DFT results

When Zn2SbTi3O8 (R-3m) (biaxial ε_∥ = -1%, (10-10) plane) is calculated with LDA, the density of states within about 0.4 eV of the Fermi energy is 0.358 states/eV per atom.

We ran PBEsol on PtNb (P2/m) (constrained to the NbCu lattice) and found that its softest optical mode frequency at q = 0 (negative if unstable) is 106.4 cm^-1.

When TaFeAs (Pnma) is calculated with r2SCAN, the modulus of rigidity is 83 GPa.

We ran r2SCAN on InAgBa2 (P2_1/m) and found that its reflectivity for light of wavelength 450 nm is 37 %, its reflectivity for light of wavelength 550 nm is 46 %, its reflectivity for light of wavelength 633 nm is 54 % and its reflectivity for light of wavelength 650 nm is 55 %.

When Mo2AsS2 (P2_1/m) is calculated with r2SCAN, the formation energy from the elements is -0.67 eV atom⁻¹.

We ran r2SCAN on Nb2HfAs (Cmcm) and found that its optical absorption per unit volume of a small spherical particle in water between 400 and 700 nm is 12 μm²/μm³ and its optical absorption per unit volume of a small spherical particle in water between 700 and 1350 nm is 4.5 μm²/μm³.

When SrRu2Ga5 (Immm) is calculated with r2SCAN, the CIE L* is 79, the color coordinate a* is 0.00, the CIELAB yellow-blue coordinate b* is 7 and the C* is 7.

We ran r²SCAN+rVV10 on SnInAuSe3 (Cmcm) and found that its electron DOS effective mass is 0.79 m_0, its electron effective density of states (Nc) at 300 K is 1.8e+19 cm⁻³, its spacing of the two lowest CBs is 0.48 eV, its effective mass of a hole (m*_h) is 0.35 m_0, its density of states effective mass of holes is 0.66 m_0 and its effective DOS N_v (T = 300 K) is 1.3e+19 cm⁻³.